Computed values

According to DFT (PBEsol), lutetium cobaltite perovskite has a cell volume V (Z = 4) of 195.6 Å³ and a volume per atom of 9.780 Å³.
According to r²SCAN+rVV10, trigonal NiHf₄P₂Te₂ (P3̄m1, trigonal) has a cell volume V of 190.8 Å³ and a number of formula units Z of 1.
At the GFN1-xTB (tight binding) level, monoclinic Ga₃In₃P₄As₂ (Cm, monoclinic) shows a cell volume V of 582.1 Å³, a number of atoms in the cell of 24 and a volume per atom of 24.25 Å³.
According to GFN1-xTB (tight binding), cubic Rh₇Ti (Fm3̄m, cubic) has a cell volume V of 453.5 Å³ and a number of atoms in the cell of 32.
According to r²SCAN+U, Ti2NbO5 (P1) has a cell volume V (Z = 6) of 525.1 Å³.
According to DFT (r2SCAN), trigonal PdRb₂C₂ (P3̄m1, trigonal) has a cell volume V of 132.5 Å³ and a number of atoms in the cell of 5.
According to r²SCAN+U, CsTlTi4V6O24 (P21) has a cell volume V (Z = 2) of 1105 Å³ and a volume per atom of 15.35 Å³.
At the vdW-DF-cx level, monoclinic TiBr₂Cl₂ (P2, monoclinic) shows a cell volume V of 270.5 Å³, a number of formula units Z of 2 and a volume per atom of 27.05 Å³.
According to hybrid DFT (HSE06), monoclinic HfNpPa₂Bi₂O₁₂ (Cm, monoclinic) has a cell volume V of 474.5 Å³, a number of atoms in the cell of 36 and a volume per atom of 13.18 Å³.
According to DFT (PBEsol), cubic PdZrCa₂O₆ (Fm3̄m, cubic) has a cell volume V of 497.0 Å³, a number of formula units Z of 4 and a volume per atom of 12.42 Å³.
According to DFT (r2SCAN), WMo3O8 (P2/m) has a cell volume V (12 atoms) of 132.0 Å³.
According to DFT (PBEsol), cubic zinc telluride has a cell volume V of 222.3 Å³ and a number of formula units Z of 4.
At the PET-OMat-S (machine-learned potential) level, trigonal TaTi₅SiC₃ (P3m1, trigonal) shows a cell volume V (10 atoms) of 136.5 Å³.
According to DFT (r2SCAN), tetragonal Mo₃B (P4₂/n, tetragonal) has a cell volume V (Z = 8) of 419.2 Å³ and a volume per atom of 13.10 Å³.
According to DFT-LDA, CsPbIBr2 (Cmc21) has a cell volume V (Z = 4) of 747.7 Å³ and a volume per atom of 37.38 Å³.
According to vdW-DF2, tetragonal Al₂TiInSb₄ (I4̄, tetragonal) has a cell volume V of 553.2 Å³ and a number of formula units Z of 2.
According to PET-MAD-S 1.6 (machine-learned potential), orthorhombic Al₇Ru (Cmmm, orthorhombic) has a cell volume V of 237.7 Å³ and a number of formula units Z of 2.
At the r²SCAN+U level, monoclinic Ti₂FrF₆ (C2/c, monoclinic) shows a cell volume V of 616.0 Å³ and a number of atoms in the cell of 36.
At the MACE-MPA-0+D3(BJ) (machine-learned potential) level, trigonal Sn₂TiS₅Se (P3m1, trigonal) shows a cell volume V (9 atoms) of 195.7 Å³.
At the AM05 level, cubic ZnMg₃Se₄ (P4̄3m, cubic) shows a cell volume V of 203.6 Å³, a number of formula units Z of 1 and a volume per atom of 25.45 Å³.
At the rigid-ion Morse (force field) level, tetragonal Zn₃MgO₄ (I4̄2m, tetragonal) shows a cell volume V of 188.3 Å³, a number of formula units Z of 2 and a volume per atom of 11.77 Å³.
At the TPSS level, InPd (Pm-3m) shows a cell volume V (2 atoms) of 34.96 Å³.
At the r²SCAN+D3(BJ) level, monoclinic Ga₂In₂SSe₃ (Pm, monoclinic) shows a cell volume V of 209.5 Å³ and a number of formula units Z of 1.
At the r²SCAN+D3(BJ)-ATM level, orthorhombic HgCd₂SSe₂ (Cmc2₁, orthorhombic) shows a cell volume V (24 atoms) of 660.8 Å³.